First-principles data

| Crystal | Space group | Theory | Result |
|---|---|---|---|
| C12H11F3N6 | #2 | r²SCAN+rVV10 | convex hull distance ΔE_hull 324 meV atom⁻¹; atomization energy per atom 4.88 eV/atom; mass per unit volume 1.48 g/cc |
| C24H12N2S2 | #2 | r²SCAN+rVV10 | convex hull distance ΔE_hull 280 meV atom⁻¹; atomization energy per atom 5.58 eV/atom; mass per unit volume 1.49 g/cc |
| NbVO4 | P21/c | r²SCAN+U | convex hull distance ΔE_hull 15 meV atom⁻¹; mass per unit volume 5.17 g/cc |
| Fe3Cr2V(PO4)6 | P1 | r²SCAN+U | convex hull distance ΔE_hull 46 meV atom⁻¹; mass per unit volume 3.51 g/cc |